Ag2Ca3Sn [P-3m1] by DFT (r2SCAN) => DOS(EF) (with SOC) 0.30 per eV per atom
Ir4La9Ru2 [P-3c1] by DFT (r2SCAN) => DOS(EF) (with SOC) 0.53 per eV per atom, E_coh (SOC) 5.36 eV per atom
CaMgPt2 [Pmmm] by DFT (r2SCAN) => DOS(EF) (with SOC) 0.26 per eV per atom, E_coh (SOC) 4.33 eV per atom
AlGa2Pt2 [P-3m1] by DFT (r2SCAN) => DOS(EF) (with SOC) 0.18 per eV per atom
As2SiTe4 [R-3m] by r²SCAN+rVV10 => DOS(EF) (with SOC) 0.04 per eV per atom
BiTaTe2 [P1] by r²SCAN+rVV10 => DOS(EF) (with SOC) 0.30 per eV per atom
Mn3Pd2Au6 [C2/m] by DFT (r2SCAN) => DOS(EF) (with SOC) 0.29 per eV per atom
CoMn4Pt15 [P4/mmm] by DFT (r2SCAN) => DOS(EF) (with SOC) 0.79 per eV per atom, E_coh (SOC) 5.15 eV per atom